Simulation summary

With r2SCAN+rVV10, we obtain for Cs2LiWCl6 [Fm-3m] a unit-cell volume of 1034 Å³, a number of formula units Z of 4 and a volume per atom of 25.86 Å³.
With HSE06+D3, we obtain for PbAsO2I [Cc] a conventional cell volume of 420.8 Å³ and a number of atoms in the cell of 20.
With r2SCAN, we obtain for TaNbC [P3m1] a cell volume V of 41.89 Å³ and a number of formula units Z of 1.
With HSE06+D3, we obtain for HgCl [I4/mmm] a volume of the conventional unit cell of 216.4 Å³ and a number of atoms in the cell of 8.
With PBEsol, we obtain for Ca2LaInS4 [P2/m] a volume of the conventional unit cell of 196.5 Å³ and a number of formula units Z of 1.
Calculations on LaAgO3 [P63cm] with r2SCAN+rVV10 yield a unit cell volume (30 atoms) of 456.6 Å³.
Calculations on chalcopyrite CuGaSe2 [I-42d] with LDA yield a volume of the unit cell (Z = 4) of 335.6 Å³ and a volume per atom of 20.97 Å³.
With SevenNet-l3i5 (machine-learned potential), we obtain for HfTa2C [Cmcm] a conventional cell volume of 262.0 Å³, a number of atoms in the cell of 16 and a volume per atom of 16.37 Å³.
Calculations on Ga2AlInAs2Bi2 [Pm] with PBEsol yield a cell volume of 227.2 Å³ and a number of atoms in the cell of 8.
With HSE06+D3(BJ), we obtain for ordered In0.5Ga0.5S0.5Se0.5 [P3m1] a unit cell volume (4 atoms) of 97.22 Å³ and a volume per atom of 24.31 Å³.
Calculations on Sr2MgO2I2 [C2/m] with PET-OMat-S (machine-learned potential) yield a unit cell volume of 359.3 Å³ and a number of atoms in the cell of 14.
Calculations on CoTe [P63/mmc] with PET-OMat-S (machine-learned potential) yield a volume of the unit cell of 69.98 Å³, a number of formula units Z of 2 and a volume per atom of 17.50 Å³.
With r2SCAN+U+rVV10, we obtain for CrO(PO4) [P-1] a cell volume (Z = 4) of 343.0 Å³.
With PBE+D3(BJ), we obtain for zinc-blende ZnSe [F-43m] a unit cell volume of 180.4 Å³ and a number of atoms in the cell of 8.
With PBE, we obtain for rock-salt EuSe [Fm-3m] a cell volume V (8 atoms) of 228.1 Å³.
Calculations on Sr2Mg3CdIn2Sn2 [C2] with PBEsol yield a volume of the unit cell of 541.2 Å³, a number of formula units Z of 2 and a volume per atom of 27.06 Å³.
Calculations on Na3BrF2 [P-3m1] with r2SCAN yield a unit cell volume of 98.40 Å³ and a number of formula units Z of 1.
Calculations on LaZnCu4 [F-43m] with PBEsol yield a unit-cell volume of 366.0 Å³ and a number of atoms in the cell of 24.
With r2SCAN, we obtain for TiNbMn [Imma] a unit-cell volume (Z = 4) of 195.1 Å³.
With PBEsol, we obtain for Sr2MnMgO2Se2 [Cm] a conventional cell volume (16 atoms) of 332.4 Å³ and a volume per atom of 20.78 Å³.
With SG4, we obtain for InGa3Sb3As [Pm] a volume of the unit cell of 226.3 Å³ and a number of formula units Z of 1.
With r2SCAN, we obtain for spinel ZnCo2O4 a unit cell volume of 523.6 Å³ and a number of atoms in the cell of 56.
Calculations on K3AuSe2 [R-3c] with r2SCAN+rVV10 yield a volume of the unit cell (hexagonal axes) of 1222 Å³ and a number of atoms in the cell of 36.
With PET-OMAD-S (machine-learned potential), we obtain for NaLuSe2 [R-3m] a unit-cell volume (hexagonal axes, 12 atoms) of 291.2 Å³ and a volume per atom of 24.26 Å³.